r²SCAN+U run on Ce2Ti2O7 pyrochlore finished: volume = 12.7 Å³ per atom